{"compound": "TaAl2", "space_group": "Fddd", "method": "AM05", "remark": "doubtful: it includes the strain energy of another functional's geometry", "E − E(P6422) [meV/atom]": -23.84}